Simulation summary

Within r2SCAN meta-GGA, the inner-shell 3d electrons of Se atoms in SiSe2 (silicon diselenide) [No. 14] (reference: 2H-NbSe2, in space group 194) is found to have a binding energy from the valence band top of 53.54 eV, a binding energy shift of 0.44 eV, an initial state part of the shift of -0.56 eV and a screening part of the shift of 1.00 eV. The inner-shell 3d5/2 electrons of Br atoms in Ag3SbBr2F6 [No. 12] was studied in HSE06 hybrid DFT, where its binding energy from the valence band top equals 67.01 eV.